DFT results

KOsO3 (space group R-3m) by r2SCAN -> net magnetisation 0.00 μB per formula unit
PtSi3P2 (space group P1) by r2SCAN+rVV10 -> magnetic moment per formula unit 0.00 μB
Cu2OF2 (space group C2/c) by r2SCAN+rVV10 -> M_tot per f.u. 0.00 μB
NbCrN2 (space group P4/mmm) by PBEsol (remark: another spin order may be lower) -> magnetic moment 2.34 μB per formula unit
Ir2Ga2Si (space group P-3m1) by PBEsol -> M_tot per f.u. 0.00 μB
Ca3Cu2Zn2P4 (space group P-3m1) by r2SCAN+rVV10 -> magnetic moment per formula unit 0.00 μB
Na5Bi2H (space group Cm) by r2SCAN -> total magnetic moment per formula unit 0.00 μB
BaMn2Ge2 (space group I4/mmm) by r2SCAN (remark: other calculations of this phase find no net moment) -> total spin moment 6.13 μB per formula unit